First-principles data

| Compound | Space group | Functional | Result |
|---|---|---|---|
| Nb$_3$Rh$_4$Zn | Pmma | r²SCAN | mean Bader basin volume (Nb) 13.3 Å³; mean Bader basin volume (Rh) 17.3 Å³; mean Bader basin volume (Zn) 11.9 Å³ |
| AlCo$_4$Mn$_3$ | I4/mmm | r²SCAN | shear modulus 126 GPa; Young's modulus 313 GPa |